Simulation summary

Crystal; Space group; Theory; Result
Sc2FeC2; C2/m; GGA-PBEsol; "volume of the unit cell 253.4 Å³; number of atoms in the cell 20; volume per atom 12.67 Å³"
orthorhombic SrCo2Ga2; Fddd; r²SCAN; volume of the unit cell (Z = 8) 726.8 Å³
CsAuO; I4/mmm; GGA-PBEsol; volume of the unit cell (24 atoms) 625.7 Å³
hexagonal ScZrInN; P-6m2; r²SCAN; volume of the unit cell (8 atoms) 138.5 Å³
monoclinic NbVTe2Cl6O2F8; Cm; r²SCAN+rVV10; "volume of the unit cell 756.8 Å³; number of formula units Z 2; volume per atom 18.92 Å³"
monoclinic Tl4SSe; C2/m; r²SCAN+rVV10; "volume of the unit cell (12 atoms) 368.8 Å³; volume per atom 30.74 Å³"
tetragonal AuCd2GaTe4; I-42m; HSE; "volume of the unit cell 522.0 Å³; number of formula units Z 2"
tetragonal AgCuI2; I-42d; r²SCAN+D4; volume of the unit cell (16 atoms) 489.6 Å³
monoclinic ScInS3; P2_1/m; r²SCAN+D3(BJ); "volume of the unit cell 244.4 Å³; number of atoms in the cell 10"
tetragonal Ti2Pd5Cu; I4/mmm; SevenNet-l3i5 (machine-learned potential); "volume of the unit cell 238.1 Å³; number of formula units Z 2"
monoclinic VB2O4; C2/c; r²SCAN+U; "volume of the unit cell 224.6 Å³; number of formula units Z 4"
MgZnBeO3; Cc; r²SCAN; volume of the unit cell (Z = 4) 232.1 Å³
monoclinic thionyl chloride; P2_1/m; r²SCAN+D3(BJ); "volume of the unit cell 191.2 Å³; number of atoms in the cell 8"
orthorhombic MgCd3Hf4Bi4; Amm2; r²SCAN; "volume of the unit cell 592.0 Å³; number of atoms in the cell 24"
rhombohedral Ag2TiCl6; R-3; PET-MAD-S 1.6 (machine-learned potential); "volume of the unit cell (hexagonal axes) 642.0 Å³; number of atoms in the cell 27"
Cd2Zn2Se3Te; Pm; DFT-LDA; "volume of the unit cell 207.6 Å³; number of formula units Z 1"
HgSnSe; Cmme; r²SCAN+rVV10; "volume of the unit cell 317.9 Å³; number of atoms in the cell 12; volume per atom 26.49 Å³"
tetragonal zirconia; P4_2/nmc; MACE-MPA-0 (machine-learned potential); "volume of the unit cell 70.57 Å³; number of atoms in the cell 6"
Gd2MnAl4Si2; I4/mmm; r²SCAN; "volume of the unit cell 337.5 Å³; number of atoms in the cell 18; volume per atom 18.75 Å³"
Hf3Zr3MnSn2; P-62m; r²SCAN; "volume of the unit cell 192.6 Å³; number of formula units Z 1; volume per atom 21.40 Å³"
V6PtSi; Pm-3; r²SCAN; volume of the unit cell (8 atoms) 106.1 Å³
CsMgBi; P4/nmm; r²SCAN+rVV10; volume of the unit cell (Z = 2) 225.2 Å³
tetragonal VZn5Ag2; I4/mmm; r²SCAN; "volume of the unit cell (Z = 2) 236.6 Å³; volume per atom 14.78 Å³"
cubic Na2InAl; F-43m; GGA-PBEsol; "volume of the unit cell 358.1 Å³; number of formula units Z 4"